Computed values

Within r2SCAN+rVV10, a (20$\bar{3}$)-oriented surface of RuN$_{3}$F$_{2}$ (No. 12) is found to have a surface energy of 0.12 J/m².

The (170) surface of Li2In4AlAs3Se4 (C2) was studied in r2SCAN+rVV10, where its surface energy equals 0.62 J/m².

Within r2SCAN meta-GGA, a (211)-oriented surface of Mo$_{3}$Al$_{2}$N (No. 213) is found to have a surface energy of 1.95 J/m².

Within r2SCAN+rVV10, a (101)-oriented surface of In$_{4}$Se (No. 87) (remark: perhaps lowered by a distortion) is found to have a surface energy of 0.42 J/m².